Simulation summary

1. NaPb14GdTe24 (space group P1): r2SCANh magnetic moment 7.00 μB/formula unit
2. Co4Pd3Ni3 (space group No. 156): BEEF-vdW (remark: another spin order may be lower) magnetic moment 9.79 μB/formula unit
3. neptunium dihydride (NpH2) (space group No. 225): DFT-PBEsol (remark: not the ground state) magnetic moment 3.82 μB/formula unit
4. TlAlI4 (space group No. 121): DFT-PBE magnetic moment 0.00 μB/formula unit
5. LuOsGe (space group No. 62): DFT (r2SCAN) magnetic moment 0.00 μB/formula unit
6. Cs3MnF5 (space group No. 127): PBE+U (remark: another spin order may be lower) magnetic moment 5.00 μB/formula unit
7. CeAuGe (space group No. 186): MVS (remark: doubtful: the cells may be in different spin or electronic states, so their differences needn't come from the stated change; other calculations of this phase find no net moment) magnetic moment 1.01 μB/formula unit
8. MnRhAu (space group No. 129): PBEsol+SOC (remark: another spin order may be lower) magnetic moment 3.69 μB/formula unit
9. NaSn5 (space group No. 47): DFT (r2SCAN) magnetic moment 0.00 μB/formula unit
10. CsLiCoF4 (space group No. 123): rVV10 (remark: not the ground state) magnetic moment 3.00 μB/formula unit
11. Ti2VSe6 (space group No. 12): PBEsol+SOC (remark: other calculations of this phase find no net moment) magnetic moment 1.03 μB/formula unit
12. InSiPS2 (space group No. 16): r2SCAN+rVV10 magnetic moment 0.00 μB/formula unit
13. HfTi2TaN4 (space group No. 187): DFT (r2SCAN) magnetic moment 0.00 μB/formula unit
14. Ta3Nb2O11ClF (space group No. 63): r2SCAN+D4 (remark: the magnetic order is undecided) magnetic moment 0.69 μB/formula unit
15. Hg5Se4S (space group No. 160): DFT (r2SCAN) magnetic moment 0.00 μB/formula unit
16. NiPd (space group No. 164): DFT (LDA) (remark: another spin order may be lower) magnetic moment 0.87 μB/formula unit